Formula  Space group  Functional  Vibrational entropy at 50 K [J/(mol K)]  Vibrational entropy at 100 K [J/(mol K)]  Vibrational entropy at 200 K [J/(mol K)]  Vibrational entropy at 298 K [J/(mol K)]  Vibrational entropy at 600 K [J/(mol K)]  Vibrational entropy at 1000 K [J/(mol K)]
BaRh2P2  I4/mmm  r²SCAN  18.5  54.5  115.5  159.0  242.0  305.0